Computed values

formula & space group & theory & remark & formation energy from the elements [eV per atom] & measured \\
\hline
LiAcAgGe$_2$ & I$\bar{4}$m2, tetragonal & r2SCAN meta-GGA & - & -0.61 & - \\
Ag$_2$NiMnO$_4$ & P2/m, monoclinic & r2SCAN+U & - & -1.16 & - \\
MnAu$_5$Ag$_2$ & I4/mmm, tetragonal & mBEEF & doubtful: it includes the strain energy of another functional's geometry & -0.18 & - \\
Sr$_2$PtAg & P2$_1$/m, monoclinic & r2SCAN meta-GGA & - & -0.62 & - \\
AuIn2 & Fm-3m & optB86b-vdW & - & -0.22 & formation enthalpy -0.26 eV/atom (298.15 K) \\
actinium nitride (AcN) & P6$_3$mc, hexagonal & r2SCAN meta-GGA & - & -1.29 & - \\
LiPtBr$_4$ & P2$_1$/c, monoclinic & r2SCAN+rVV10 & - & -0.77 & - \\
Nb$_2$CP MAX phase & - & r2SCAN meta-GGA & - & -0.89 & - \\
BaMnCoAs$_2$ & I$\bar{4}$m2, tetragonal & r2SCAN meta-GGA & - & -0.77 & - \\
MgScZnNi & F$\bar{4}$3m, cubic & HSE06 hybrid DFT & - & -0.28 & - \\
YRuGe$_2$ & Immm, orthorhombic & r2SCAN meta-GGA & - & -0.67 & - \\
FeTaCSe$_2$ & P3m1, trigonal & DFT-LDA & - & -0.51 & - \\
Pb15TiO17 & Pmm2 & r2SCAN meta-GGA & - & -1.44 & - \\
Sr2Mg4Zn3Al & P-4m2 & r2SCAN meta-GGA & - & -0.10 & - \\
NiPdAuSn & F-43m & r2SCAN meta-GGA & - & -0.17 & - \\
YNi2Ga & R-3m & r2SCAN meta-GGA & - & -0.54 & - \\